Compound; Space group; Case; Method; Remark; Result; observed
Ba3CrO5; I4/mcm; -; r²SCAN+U; -; "Neel temperature 6.1 K; mean field temperature 7.8 K; Curie Weiss temperature -2.3 K; magnon bandwidth 2.7 meV; fastest magnon speed 1.2 km/s; slowest magnon speed 0.71 km/s"; -
KGeBrF2; P21/m; -; HSE06; -; theoretical band gap 4.55 eV; -
La2CuZn2; C2/m; -; r2SCAN; -; "states at the Fermi level per eV per atom of its element (La 5d) 1.07; states at the Fermi level per eV per atom of its element (La 4f) 0.13; states at the Fermi level per eV per atom of its element (Cu 3d) 0.094; states at the Fermi level per eV per atom of its element (Zn 3d) 0.012"; -
triclinic Tm4Te4O26S4; P-1; -; r2SCAN; -; "nearest neighbours (S–O) 1.47 Å; nearest neighbours (Te–O) 1.81 Å; nearest neighbours (Tm–O) 2.09 Å"; -
SrMg2Au4Zn; R-3m; -; r2SCAN; -; "mean Bader charge (Sr) 1.44 e; mean Bader charge (Mg) 1.59 e; mean Bader charge (Au) -1.28 e; mean Bader charge (Zn) 0.51 e"; -
monoclinic Ga2Ca3N4; C2/c; -; Boltzmann equation in r²SCAN; -; "share of the lattice thermal conductivity that is tunnelling between modes at 300 K by the Boltzmann equation in r2SCAN 11.39 %; ratio of the best direction's lattice thermal conductivity to the worst's at 300 K by the Boltzmann equation in r2SCAN 1.39; lattice thermal conductivity in its worst direction at 300 K by the Boltzmann equation in r2SCAN 4.08 W/(m K); mean width of the phonons, as a share of their frequency, at 300 K by the Boltzmann equation in r2SCAN 2.32 %; mean lattice thermal conductivity at 300 K by the Boltzmann equation in r2SCAN 4.72 W/(m K); mean lattice thermal conductivity in r2SCAN at 300 K in grains of 20 nm 2.34 W/(m K)"; -
CsAgBr2I; I4/mmm; -; r2SCAN; -; formation energy -1.13 eV per atom; -
monoclinic NbNiF8; C2/m; -; r²SCAN+U+rVV10; the magnetic order is undecided; "largest atomic moment 1.01 μB; magnetisation 0.00 T; lead of parallel spins over the best other order 0.0 meV per magnetic atom"; -
rhombohedral Al2SrSb2O7; R32; Sb_Al center; r²SCAN with HSE06 band edges; further charges may be stable; "unpaired electrons (charge +2) 0.00; unpaired electrons (charge +1) 1; unpaired electrons (charge 0) 0.00"; -
CsCu2Br3; Cmcm; -; r²SCAN+rVV10; -; "energy above hull 1 meV/atom; cohesive energy 3.18 eV/atom; density 4.96 g/cm³"; -
rock-salt SnTe; Fm-3m; -1% biaxial strain in the (111) plane; PBEsol; "doubtful: the k-mesh, or the interpolation on it, may be too coarse; without LO-TO splitting"; highest zone-center phonon frequency 40 cm⁻¹; unstrained SnTe (rock salt, Fm-3m): zone-centre TO phonon = 3.2 meV, or 25.8 cm⁻¹ (4 K)
monoclinic Cu2Pd3Zr2; C2/m; -; r2SCAN; -; "mean Bader charge (Zr) 1.64 e; mean Bader charge (Pd) -0.75 e; mean Bader charge (Cu) -0.51 e"; -
orthorhombic ZnMg2O3; Cmc2_1; Ce_Zn center; r²SCAN with HSE06 band edges; further charges may be stable; "zero phonon line (hole capture at charge +1) 2.15 eV; relaxation energy (hole capture at charge +1) 0.80 eV; mean phonon energy (hole capture at charge +1) 62 meV; lower bound on the Huang Rhys factor (hole capture at charge +1) 12.8; classical barrier to nonradiative capture (hole capture at charge +1) 0.57 eV; emission peak if radiative (hole capture at charge +1) 1.35 eV"; -
Ba2IrC6; Fm-3m; -; MACE-MPA-0 (machine-learned potential); -; lowest optical phonon at the zone centre (negative if imaginary) -85.42 cm⁻¹; -
tetragonal Pt2Nb5Ti; P-4m2; -; r2SCAN; -; "colour CIELAB (L*) 85; colour CIELAB (a*) -1; colour CIELAB (b*) 1; colour CIELAB (C*) 2"; -
Ti4C2ON; P2/m; -; r2SCAN; -; formation energy -1.73 eV per atom; -
tetragonal Rh2PrGe2; I4/mmm; -; r2SCAN; -; "field gradient Vzz (Rh) -2.68 ×10²¹ V/m²; field gradient's asymmetry (Rh) 0.00; field gradient Vzz (Ge) 5.64 ×10²¹ V/m²; field gradient's asymmetry (Ge) 0.00; quadrupole coupling size (Ge) 26.7 MHz; highest NQR line (Ge) 4.45 MHz"; -
Ti2SnO6; P-31m; interstitial Sn; HSE06; further charges may be stable; "transition level above valence band (+1/0) 3.47 eV; transition level below conduction band (+1/0) 0.00 eV"; -
TiAl; Pmma; -; r2SCAN; without LO-TO splitting; highest zone-center phonon frequency 332 cm⁻¹; -
β-ZrSi; Cmcm; -; HSE06 + spin-orbit coupling; -; "undoped Seebeck coefficient with scattering by density of states (300 K) -3 μV/K; undoped Seebeck coefficient with scattering by density of states (600 K) -7 μV/K; undoped Seebeck coefficient with scattering by density of states (900 K) -11 μV/K"; -
GaSb(110) (F-43m) on an As2Te3(201) (C2/m) substrate; -; -; r²SCAN+rVV10; -; "work of separation 0.28 J/m²; shortest distance across 2.84 Å; interface dipole 0.22 eV"; -
tetragonal ordered YSb0.8As0.2; I4/mmm; -; r²SCAN+rVV10; -; "interband ε2 (3 eV) 11; interband ε2 (5 eV) 11"; -
trigonal CoSb2O6; P-31m; -; r²SCAN+U shifted to the HSE06 gap; -; "refractive index at long wavelengths 1.97; electronic permittivity 3.88; refractive index at 589 nm 2.01; birefringence at long wavelengths 0.079; birefringence at 589 nm 0.077; Abbe number 31"; -
monoclinic Ga2PtCl8; C2/m; -; r²SCAN+rVV10 shifted to the HSE06 gap; -; "onset of direct absorption at 1 per μm 4.01 eV; theoretical onset above band gap 0.21 eV; onset of direct absorption at 10 per μm 4.91 eV; direct absorption at 589 nm 0.00 per μm; efficiency of an ideal solar cell 0.5 μm thick by direct absorption 0.1 %"; -
tetragonal Zn3ZrSc2; P4/mmm; -; r2SCAN; -; "interband ε2 (3 eV) 15; interband ε2 (5 eV) 5.8"; -
monoclinic MgBi2Te4; C2/m; -; r²SCAN+rVV10; -; formation energy -0.47 eV per atom; -
cubic CdReSr2O6; Fm-3m; -; r²SCAN+D3(BJ); -; formation energy -2.30 eV per atom; -
rhombohedral MnBi2CeO6; R3; -; r²SCAN+U; -; "energy above hull 119 meV/atom; density 7.78 g/cm³"; -
cubic BaF2; Fm-3m; interstitial F; r²SCAN with HSE06 band edges; further charges may be stable; "zero phonon line (electron capture at charge 0) 6.85 eV; relaxation energy (electron capture at charge 0) 1.26 eV; mean phonon energy (electron capture at charge 0) 31 meV; lower bound on the Huang Rhys factor (electron capture at charge 0) 41.2; classical barrier to nonradiative capture (electron capture at charge 0) 6.19 eV; emission peak if radiative (electron capture at charge 0) 5.59 eV"; -
monoclinic CrAgSrSe3; P2_1/m; -; r2SCAN; -; "electron mass (along b) 0.81 m_e; electron mass (along a) 1.1 m_e; electron mass (normal to the ab plane) 14 m_e"; -
TiRu(100) (Pm-3m) on a RbBr(100) (Fm-3m) substrate; -; -; r²SCAN+rVV10; -; "shortest distance across 2.91 Å; interface dipole 1.92 eV"; -
orthorhombic CeBa3Se7; Imm2; -; r²SCAN+rVV10 shifted to the HSE06 gap; -; "theoretical onset above band gap 0.10 eV; onset of direct absorption at 10 per μm 2.09 eV; direct absorption at 589 nm 11 per μm; efficiency of an ideal solar cell 0.5 μm thick by direct absorption 24.2 %"; -